DFT results

* Zr4AlC2P [P-6m2]: r²SCAN mean density of states in a window of roughly ±0.2 eV centred on E<sub>F</sub> 0.399 states/eV per atom
* tetragonal NiCu<sub>2</sub>Al<sub>3</sub> [No. 123]: SevenNet-0 (machine-learned potential) (remark: doubtful: it relaxed to a cell whose proportions differ from the given one's by over 8%) wavenumber of the lowest-lying optical phonon at the Brillouin zone centre (negative if imaginary) 64.06 cm⁻¹
* Ba2YScTe5 [Cmc21]: r2SCAN+rVV10 E<sub>hull</sub> 44 meV atom⁻¹, cohesive energy per atom 4.63 eV per atom, density 5.42 g cm⁻³, energy of formation including the spin-orbit interaction -1.785 eV per atom
* monoclinic C<sub>7</sub>H<sub>12</sub>CuN<sub>5</sub>S<sub>3</sub> [No. 11]: r2SCAN+rVV10 shifted to the HSE06 gap E<sub>onset</sub> (direct absorption, α = 1/μm) 4.49 eV, calculated absorption onset relative to the band gap 0.09 eV, E<sub>onset</sub> (direct absorption, α = 10/μm) 4.71 eV, optical absorption coefficient for vertical transitions at a wavelength of 589 nm 0.00 per μm, ideal solar cell efficiency η (thickness L = 0.5 μm, direct absorption) 0.0 %
* BaCdOPo [P63mc], +1.5% biaxial strain in the (10-10) plane: GGA-PBEsol wavenumber of the lowest-lying optical phonon at the Brillouin zone centre (negative if imaginary) 26.13 cm⁻¹
* hexagonal LiMgSb [No. 186]: r2SCAN+rVV10 calculated minimum vertical gap between the valence and conduction bands 2.03 eV
* tetragonal La<sub>2</sub>Rh<sub>4</sub>InGe<sub>3</sub> [No. 115]: r²SCAN (remark: metallic, and in good metals electrons carry most of the heat) ratio of bulk to shear moduli (K/G) 3.54, compressional wave velocity 4.56 km s⁻¹, transverse speed of sound 2.07 km s⁻¹, mean sound speed 2.33 km s⁻¹, Debye temperature 259 K, minimum lattice thermal conductivity κ<sub>min</sub> 0.67 W m⁻¹ K⁻¹
* tetragonal Ca<sub>2</sub>YCu [No. 99]: r²SCAN imaginary part of the interband dielectric function at 3 eV 3.7, imaginary part of the interband dielectric function at 5 eV 4.6
* orthorhombic CoTe2 [Pnnm], (120) surface: r²SCAN electron work function 4.88 eV
* Zr6MnAu2 [P-62m]: r²SCAN calculated band gap with SOC 0.00 eV
* F-43m NbRuSb(110) on P-4m2 AlInAs2(100) [zincblende (110)]: r2SCAN+rVV10 with HSE06 band edges valence-band edge of NbRuSb above that of AlInAs<sub>2</sub> 0.85 eV, conduction-band edge of NbRuSb above that of AlInAs<sub>2</sub> 0.45 eV
* tetragonal Co<sub>6</sub>PdPt (104) surface [No. 123]: r²SCAN E<sub>surf</sub> 2.00 J m⁻²
* rhombohedral CsNpBr<sub>6</sub> [No. 166]: r2SCAN+U magnitude of the Np spin magnetic moment with spin-orbit coupling 2.29 Bohr magnetons
* orthorhombic VMoB<sub>2</sub> [No. 38]: r2SCAN with the coupling to phonons electronic heat capacity coefficient calculated with r2SCAN, after any correction for spin-orbit interaction 6.42 mJ/(mol K²)
* tetragonal SrAlGeF [No. 129], holes in the valence band: r2SCAN+SOC (remark: The undoped crystal's own electrons and holes change the coefficient by 10 μV/K or more up to 10²⁰ per cm³ at 300 K, up to 10²⁰ at 600 K and up to 10²¹ at 900 K, and the second set's often at heavier doping and lower temperature too. Those values hang on the overlap, and on giving electrons and holes the same relaxation time. r2SCAN can close a real gap. HSE06 gives these bands no gap) S (600 K, doping 1e+18 cm⁻³) 53 μV/K, S (600 K, doping 1e+19 cm⁻³) 56 μV/K, S (600 K, doping 1e+20 cm⁻³) 80 μV/K, S (600 K, doping 1e+21 cm⁻³) 70 μV/K
* monoclinic RbAgSnTe<sub>3</sub> [No. 11]: r2SCAN+rVV10 Sn-site V<sub>zz</sub> -5.62 ×10²¹ V/m², EFG asymmetry parameter η at the Sn site 0.02